formula	space group	method	result
Mg5Ga2	No. 72	r²SCAN	elastic constant (C44) 31.6 GPa; elastic constant (C55) 35.9 GPa; elastic constant (C66) 19.8 GPa
Zr3AlO	No. 63	r²SCAN	elastic constant (C11) 219 GPa; elastic constant (C12) 120 GPa; elastic constant (C13) 105 GPa; elastic constant (C22) 215 GPa; elastic constant (C23) 92.9 GPa; elastic constant (C33) 250 GPa
Cr2TeSe2	No. 71	r²SCAN	elastic constant (C44) 18.0 GPa; elastic constant (C55) 46.8 GPa; elastic constant (C66) 30.8 GPa
Ti4NbN	No. 15	r²SCAN	elastic constant (C44) 94.2 GPa; elastic constant (C55) 24.3 GPa; elastic constant (C66) 55.7 GPa; elastic constant (C15) 5.4 GPa; elastic constant (C25) -1.3 GPa; elastic constant (C35) -20.1 GPa